First-principles data

crystal; space group; functional; result
LaPd₂Bi₂; #11; r²SCAN+rVV10; "energy above hull 56 meV/atom; cohesive energy 4.37 eV/atom; states at Fermi level 0.46 per eV per atom; unenhanced Sommerfeld coefficient 5.40 mJ/(mol K²); density 10.43 g/cm³; formation energy with spin-orbit coupling -0.680 eV/atom"
LaAu₂As₂; #63; DFT (r2SCAN); "energy above hull 41 meV/atom; cohesive energy 4.01 eV/atom; states at Fermi level 0.33 per eV per atom; unenhanced Sommerfeld coefficient 3.95 mJ/(mol K²); density 10.54 g/cm³; formation energy with spin-orbit coupling -0.713 eV/atom"
Ga₁₇Al₁₂; #217; DFT (r2SCAN); "energy above hull 109 meV/atom; cohesive energy 3.04 eV/atom; states at Fermi level 0.36 per eV per atom; unenhanced Sommerfeld coefficient 24.4 mJ/(mol K²); density 5.00 g/cm³"
NdCrAsO; #129; DFT (r2SCAN); "energy above hull 16 meV/atom; states at Fermi level 0.45 per eV per atom; unenhanced Sommerfeld coefficient 4.28 mJ/(mol K²); density 6.57 g/cm³; net moment without 4f moments 0.00 μB per formula unit"
V₃Mo₂Cr; #65; DFT (r2SCAN); "energy above hull 42 meV/atom; cohesive energy 4.85 eV/atom; states at Fermi level 0.79 per eV per atom; unenhanced Sommerfeld coefficient 11.22 mJ/(mol K²); density 7.93 g/cm³"
MnFe₃P₂; #6; DFT (r2SCAN); "energy above hull 27 meV/atom; cohesive energy 4.40 eV/atom; states at Fermi level 0.46 per eV per atom; unenhanced Sommerfeld coefficient 6.54 mJ/(mol K²); density 6.94 g/cm³"
Sc₁₀Ga₃Sb₃; #189; DFT (r2SCAN); "energy above hull 0.0 meV/atom; cohesive energy 4.33 eV/atom; states at Fermi level 0.56 per eV per atom; unenhanced Sommerfeld coefficient 21.1 mJ/(mol K²); density 4.85 g/cm³; formation energy with spin-orbit coupling -0.806 eV/atom"
Sc₄GeCl₆; #55; r²SCAN+rVV10; "energy above hull 2 meV/atom; cohesive energy 4.69 eV/atom; states at Fermi level 0.37 per eV per atom; unenhanced Sommerfeld coefficient 9.6 mJ/(mol K²); density 2.75 g/cm³"
CaFeHf₂N₄; #63; DFT (r2SCAN); "energy above hull 69 meV/atom; cohesive energy 6.25 eV/atom; states at Fermi level 0.22 per eV per atom; unenhanced Sommerfeld coefficient 4.08 mJ/(mol K²); density 8.60 g/cm³; formation energy with spin-orbit coupling -1.416 eV/atom"
Hg₂UCl₅; #139; r²SCAN+rVV10; "energy above hull 88 meV/atom; cohesive energy 3.23 eV/atom; states at Fermi level 0.19 per eV per atom; unenhanced Sommerfeld coefficient 3.60 mJ/(mol K²); density 5.44 g/cm³; formation energy with spin-orbit coupling -1.474 eV/atom"
ScZr₉O₂₀; #1; DFT (r2SCAN); "energy above hull 74 meV/atom; cohesive energy 7.35 eV/atom; states at Fermi level 0.24 per eV per atom; unenhanced Sommerfeld coefficient 17.1 mJ/(mol K²); density 5.81 g/cm³"
Y₂RuIrIn; #44; DFT (r2SCAN); "energy above hull 9 meV/atom; cohesive energy 5.47 eV/atom; states at Fermi level 0.49 per eV per atom; unenhanced Sommerfeld coefficient 5.80 mJ/(mol K²); density 9.04 g/cm³; formation energy with spin-orbit coupling -0.655 eV/atom"
Cu7Ag; P4/mmm; DFT (r2SCAN); "energy above hull 57 meV/atom; cohesive energy 3.71 eV/atom; states at Fermi level 0.31 per eV per atom; unenhanced Sommerfeld coefficient 5.76 mJ/(mol K²); density 9.41 g/cm³"
Zr₂MnRh; #225; DFT (r2SCAN); "energy above hull 132 meV/atom; cohesive energy 5.38 eV/atom; states at Fermi level 1.07 per eV per atom; unenhanced Sommerfeld coefficient 10.04 mJ/(mol K²); density 7.87 g/cm³"
Sc₂RhAu; #123; DFT (r2SCAN); "energy above hull 27 meV/atom; cohesive energy 5.17 eV/atom; states at Fermi level 0.58 per eV per atom; unenhanced Sommerfeld coefficient 5.52 mJ/(mol K²); density 9.00 g/cm³; formation energy with spin-orbit coupling -0.956 eV/atom"
EuMoON2; P1; DFT (r2SCAN); "energy above hull 0.0 meV/atom; cohesive energy 5.60 eV/atom; states at Fermi level 0.68 per eV per atom; unenhanced Sommerfeld coefficient 7.95 mJ/(mol K²); density 7.74 g/cm³"